* cubic Fr2AgInCl6 [#225]: r2SCAN+rVV10 electron effective mass for density of states calculations 0.30 m0, 300 K effective density of conduction-band states NC 4.1e+18 per cm³, E_CB2 − E_CB1 3.87 eV, hole effective mass 0.85 m0, density-of-states mass md* for holes 5.2 m0, 300 K effective density of valence-band states NV 2.9e+20 per cm³
* monoclinic RbMgVCl6 [#5]: r2SCAN+U+rVV10 electron effective mass for density of states calculations 5.8 m0, 300 K effective density of conduction-band states NC 3.5e+20 per cm³, energy separation to the next conduction band of the same spin 1.47 eV, energy offset to the CBM of the other spin channel 1.21 eV, hole effective mass 16 m0, density-of-states mass md* for holes 11 m0
* C14H14Cl2Sn [C2/c]: r2SCAN+rVV10 electron effective mass for density of states calculations 2.7 m0, 300 K effective density of conduction-band states NC 1.1e+20 per cm³, E_CB2 − E_CB1 0.07 eV, hole effective mass 1.4 m0, density-of-states mass md* for holes 3.6 m0, 300 K effective density of valence-band states NV 1.7e+20 per cm³
* CuMnPdO4 [Imma]: r2SCAN+U electron effective mass for density of states calculations 0.76 m0, 300 K effective density of conduction-band states NC 1.7e+19 per cm³, energy separation to the next conduction band of the same spin 0.42 eV, hole effective mass 3.0 m0, density-of-states mass md* for holes 4.5 m0, 300 K effective density of valence-band states NV 2.4e+20 per cm³
* monoclinic Pb2InTaO6 [#12]: r2SCAN meta-GGA electron effective mass for density of states calculations 0.35 m0, 300 K effective density of conduction-band states NC 5.2e+18 per cm³, E_CB2 − E_CB1 1.30 eV, hole effective mass 1.4 m0, density-of-states mass md* for holes 2.3 m0, 300 K effective density of valence-band states NV 8.7e+19 per cm³
* monoclinic RbCe(CO3)2 [#15]: r2SCAN+U electron effective mass for density of states calculations 20 m0, 300 K effective density of conduction-band states NC 2.3e+21 per cm³, energy separation to the next conduction band of the same spin 0.00 eV, energy offset to the CBM of the other spin channel 0.73 eV, density-of-states mass md* for holes 30 m0, 300 K effective density of valence-band states NV 4.2e+21 per cm³
* tetragonal Nb2Co2GaSb [#122]: r2SCAN meta-GGA electron effective mass for density of states calculations 0.98 m0, 300 K effective density of conduction-band states NC 2.4e+19 per cm³, E_CB2 − E_CB1 0.00 eV, hole effective mass 0.69 m0, density-of-states mass md* for holes 1.1 m0, 300 K effective density of valence-band states NV 3.1e+19 per cm³
* orthorhombic NaMgPO4 [#62]: r2SCAN meta-GGA electron effective mass for density of states calculations 0.48 m0, 300 K effective density of conduction-band states NC 8.4e+18 per cm³, E_CB2 − E_CB1 1.43 eV, hole effective mass 7.1 m0, density-of-states mass md* for holes 18 m0, 300 K effective density of valence-band states NV 1.9e+21 per cm³
* triclinic Sr5La3Mn4W4O24 [#1]: r2SCAN+U electron effective mass for density of states calculations 1.1 m0, 300 K effective density of conduction-band states NC 2.9e+19 per cm³, energy separation to the next conduction band of the same spin 0.09 eV, energy offset to the CBM of the other spin channel 0.24 eV, hole effective mass 7.9 m0, density-of-states mass md* for holes 6.2 m0
* triclinic C9H9ClN2O2 [#2]: r2SCAN+rVV10 electron effective mass for density of states calculations 5.4 m0, 300 K effective density of conduction-band states NC 3.1e+20 per cm³, E_CB2 − E_CB1 0.05 eV, hole effective mass 3.6 m0, density-of-states mass md* for holes 4.3 m0, 300 K effective density of valence-band states NV 2.2e+20 per cm³
* monoclinic C15H14INO [#4]: r2SCAN+rVV10 electron effective mass for density of states calculations 7.1 m0, 300 K effective density of conduction-band states NC 4.8e+20 per cm³, E_CB2 − E_CB1 0.00 eV, hole effective mass 26 m0, density-of-states mass md* for holes 18 m0, 300 K effective density of valence-band states NV 1.9e+21 per cm³
* Tl5BrF4 [C2/m]: r2SCAN+rVV10 electron effective mass for density of states calculations 0.55 m0, 300 K effective density of conduction-band states NC 1e+19 per cm³, E_CB2 − E_CB1 1.40 eV, hole effective mass 0.87 m0, density-of-states mass md* for holes 0.94 m0, 300 K effective density of valence-band states NV 2.3e+19 per cm³